formula & space group & functional & result \\
\hline
tetragonal PrAlGe & No. 109 & r2SCAN & energy above hull 0.0 meV/atom; states at Fermi level 0.06 per eV per atom; unenhanced Sommerfeld coefficient 0.42 mJ/(mol K²); density 5.87 g/cm³ \\
triclinic IrNb$_{15}$S$_{32}$ & No. 1 & r2SCAN+rVV10 & energy above hull 43 meV/atom; cohesive energy 5.47 eV/atom; states at Fermi level 0.22 per eV per atom; unenhanced Sommerfeld coefficient 25.4 mJ/(mol K²); density 4.59 g/cm³; formation energy with spin-orbit coupling -1.142 eV/atom \\
rhombohedral Lu$_{2}$CoRu$_{3}$ & No. 166 & PBEsol+DMFT at 600 K with a fixed double counting & magnetic ions' share of the states at the poorer edge of the gap by DMFT, taken as 0 if there is no gap or a wide band sets it 0.00 %; electronic heat capacity coefficient by DMFT 19.8 mJ/(mol K²) \\
monoclinic Cs$_{2}$UO$_{2}$Cl$_{4}$ & No. 12 & r2SCAN+rVV10 & vibrational entropy (50 K) 74.7 J/(mol K); vibrational entropy (100 K) 162.9 J/(mol K); vibrational entropy (200 K) 283.5 J/(mol K); vibrational entropy (298 K) 362.7 J/(mol K); vibrational entropy (600 K) 510.3 J/(mol K); vibrational entropy (1000 K) 622.8 J/(mol K) \\